La2AgSn (Fm-3m) | r²SCAN | E_f -0.61 eV per atom